Calculated properties

Mo3Pt3Co2 (space group Pmm2, #25), +4.5% shear, axes [001] and [100]
functional: PBEsol+DMFT
Sommerfeld coefficient: 45.664 mJ/(mol K²)

ZrVAg2Ga4 (space group P4mm, #99)
functional: PBEsol+DMFT
Sommerfeld coefficient: 34.464 mJ/(mol K²)

BaRhIrAl2 (space group I-4m2, #119)
functional: PBEsol+DMFT
Sommerfeld coefficient: 2.095 mJ/(mol K²)

Ta3TiC2Ge2 (space group P3m1, #156)
functional: PBEsol+DMFT
Sommerfeld coefficient: 9.544 mJ/(mol K²)